At the PBEsol level, Ru13Ir3 in P4/mmm, No. 123 shows a formation energy of 0.5 eV/atom. At the r²SCAN level, BaPtSn in C2/m, No. 12 shows a states at the Fermi level of 0.44 per eV per atom. According to r²SCAN, Hf2In5 in P4/mbm, No. 127 has a permittivity at 633 nm (ε1) of 0.43 and a permittivity at 633 nm (ε2) of 21. According to r²SCAN, BaAcPd2P2 in P-3m1, No. 164 has a field gradient Vzz (P) of -4.91 ×10²¹ V/m² and a field gradient's asymmetry (P) of 0.00. At the r²SCAN level, Zr6Zn23 in Fm-3m, No. 225 shows a field gradient Vzz (Zr) of 3.83 ×10²¹ V/m², a field gradient's asymmetry (Zr) of 0.00, a quadrupole coupling size (Zr) of 16.3 MHz and a highest NQR line (Zr) of 4.88 MHz. At the r²SCAN level, MgAl10O16 in R3m, No. 160 shows a highest polar longitudinal frequency of 927 cm-1. According to Boltzmann equation in the hybrid HSE06, GePS in Pnma, No. 62 (temperature: 300) has a mean lattice thermal conductivity at 300 K by the Boltzmann equation in HSE06 of 11.22 W/(m K), a lattice thermal conductivity in HSE06 at 300 K in the worst direction of 2.84 W/(m K), a ratio of the lattice thermal conductivity in HSE06 at 300 K in the best direction to that in the worst of 8.6, a mean width of the phonons, as a share of their frequency, in HSE06 at 300 K of 0.6 % and a share of the lattice thermal conductivity that is tunnelling between modes at 300 K by the Boltzmann equation in HSE06 of 1.17 %. According to r²SCAN, K2SnO2 in P212121, No. 19 has a shear modulus of 17.3 GPa, a Young's modulus of 42.2 GPa, a Poisson ratio of 0.22, a density of 3.50 g/cm³, a hydrostatic bulk modulus of 24.6 GPa and a universal anisotropy index of 0.25.